Calculated properties

With r2SCAN, we obtain for γ-CuTi-type TiAg a Ti 3d electron count per atom (filled states) of 2.9, a barycentre of the filled part of the Ti 3d band referenced to the Fermi energy of -1.40 eV, an Ag 4d electron count per atom (filled states) of 9.8 and a barycentre of the filled part of the Ag 4d band referenced to the Fermi energy of -5.15 eV.
Calculations on monoclinic Sn6As2Te3Se (C2/m, #12) with r²SCAN+rVV10 yield a Sn 5s electron count per atom (filled states) of 1.8, a barycentre of the filled part of the Sn 5s band referenced to the Fermi energy of -6.32 eV, a Sn 5p electron count per atom (filled states) of 2.0, an As 4s electron count per atom (filled states) of 1.7, a barycentre of the filled part of the As 4s band referenced to the Fermi energy of -10.73 eV and an As 4p electron count per atom (filled states) of 3.6.
Calculations on orthorhombic LiTl2CdBr5 (Cmc2_1, #36) with r²SCAN+rVV10 yield a Tl 6s electron count per atom (filled states) of 2.0, a centre of gravity of the occupied Tl 6s states with respect to the top of the valence band of -3.63 eV, a Tl 6p electron count per atom (filled states) of 0.8, a Cd 4d electron count per atom (filled states) of 10, a centre of gravity of the occupied Cd 4d states with respect to the top of the valence band of -7.95 eV and a Br 4p electron count per atom (filled states) of 5.5.
With r2SCAN, we obtain for tetragonal SrTaIr2Al (I-4m2, #119) a Ta 5d electron count per atom (filled states) of 3.9, a barycentre of the filled part of the Ta 5d band referenced to the Fermi energy of -3.09 eV, an Ir 5d electron count per atom (filled states) of 8.1, a barycentre of the filled part of the Ir 5d band referenced to the Fermi energy of -3.31 eV, an Al 3p electron count per atom (filled states) of 2.2 and a barycentre of the filled part of the Al 3p band referenced to the Fermi energy of -3.77 eV.
With r²SCAN+rVV10, we obtain for C10H18N4O2 (P21212) a C 2p electron count per atom (filled states) of 2.7, a centre of gravity of the occupied C 2p states with respect to the top of the valence band of -5.06 eV, a H 1s electron count per atom (filled states) of 0.7, a centre of gravity of the occupied H 1s states with respect to the top of the valence band of -5.65 eV, an O 2p electron count per atom (filled states) of 4.7 and a centre of gravity of the occupied O 2p states with respect to the top of the valence band of -3.19 eV.
Calculations on rhombohedral InAlF6 (R-3, #148) with r2SCAN yield an In 5s electron count per atom (filled states) of 0.4, a centre of gravity of the occupied In 5s states with respect to the top of the valence band of -4.51 eV, an In 5p electron count per atom (filled states) of 0.5, a centre of gravity of the occupied In 5p states with respect to the top of the valence band of -2.68 eV, an Al 3p electron count per atom (filled states) of 0.5 and a centre of gravity of the occupied Al 3p states with respect to the top of the valence band of -2.77 eV.
Calculations on LaCo4P12 (Im-3) with r2SCAN yield a P 3p electron count per atom (filled states) of 3.4 and a barycentre of the filled part of the P 3p band referenced to the Fermi energy of -5.36 eV.
With r2SCAN, we obtain for tetragonal HfNiGa2 (I4mm, #107) a Hf 5d electron count per atom (filled states) of 3.1, a barycentre of the filled part of the Hf 5d band referenced to the Fermi energy of -3.03 eV, a Ni 3d electron count per atom (filled states) of 8.8, a barycentre of the filled part of the Ni 3d band referenced to the Fermi energy of -2.64 eV, a Ga 4s electron count per atom (filled states) of 1.0 and a barycentre of the filled part of the Ga 4s band referenced to the Fermi energy of -7.51 eV.
Calculations on monoclinic C10H6Cd2Cl4CuN4O4 (C2/c, #15) with r²SCAN+rVV10 yield an O 2p electron count per atom (filled states) of 4.7, a centre of gravity of the occupied O 2p states with respect to the top of the valence band of -3.99 eV, a N 2p electron count per atom (filled states) of 3.2, a centre of gravity of the occupied N 2p states with respect to the top of the valence band of -5.30 eV, a H 1s electron count per atom (filled states) of 0.6 and a centre of gravity of the occupied H 1s states with respect to the top of the valence band of -6.59 eV.
Calculations on CuScSnS3 (P21/m) with r2SCAN yield a S 3p electron count per atom (filled states) of 4.8 and a centre of gravity of the occupied S 3p states with respect to the top of the valence band of -3.49 eV.
With r2SCAN, we obtain for cubic Cu2AgSn (Fm-3m, #225) a Sn 5p electron count per atom (filled states) of 3.5 and a barycentre of the filled part of the Sn 5p band referenced to the Fermi energy of -3.90 eV.
Calculations on Nb12AlSn3 (Pmmm) with r2SCAN yield a Sn 5p electron count per atom (filled states) of 2.8 and a barycentre of the filled part of the Sn 5p band referenced to the Fermi energy of -3.18 eV.